At the r2SCAN+rVV10 level, the (001) surface of BaIn2P2 (space group P21/m) (ending in Ba over In) shows an outward shift δz of outer Ba atoms with respect to mid-slab of -0.14 angstrom.
According to r2SCAN+U, the (10-1) surface of Y2FeCrO6 (space group P21/c) (ending in O over 2 O and Y) has an outward shift δz of outer O atoms with respect to mid-slab of -1.41 angstrom.
At the r2SCAN+rVV10 level, the monoclinic KCeSiS₄(011) surface (space group P2₁/m, monoclinic) (KS-terminated, with S beneath) shows an outward shift δz of outer S atoms with respect to mid-slab of -0.21 angstrom and an outward shift δz of outer K atoms with respect to mid-slab of -0.06 angstrom.
According to DFT (r2SCAN), the (10-10) surface of BaYZn3GaO7 (space group P63mc) (ending in half a plane of O over BaYZn) has an outward shift δz of outer O atoms with respect to mid-slab of -0.24 angstrom.
At the DFT (r2SCAN) level, the monoclinic Cu₂RuO₅(10-1) surface (space group C2/m, monoclinic) (O-terminated, with O beneath) shows an outward shift δz of outer O atoms with respect to mid-slab of 0.09 angstrom.
At the DFT (r2SCAN) level, the cubic boron monoarsenide(100) surface (space group F-43m, cubic) (terminated by a half-occupied layer of As, with B beneath) shows an outward shift δz of outer As atoms with respect to mid-slab of 0.33 angstrom.
At the DFT (r2SCAN) level, the orthorhombic Zr₆Zn₅Ga(100) surface (space group Immm, orthorhombic) (Zr₆Zn₅Ga-terminated, with Zr₆Zn₅Ga beneath) shows an outward shift δz of outer Zr atoms with respect to mid-slab of -0.02 angstrom, an outward shift δz of outer Zn atoms with respect to mid-slab of 0.03 angstrom and an outward shift δz of outer Ga atoms with respect to mid-slab of 0.23 angstrom.
At the DFT (r2SCAN) level, the (10-11) surface of Ca2Zn6Ga (space group P-3m1) (ending in Ca over Zn) shows an outward shift δz of outer Ca atoms with respect to mid-slab of -0.15 angstrom.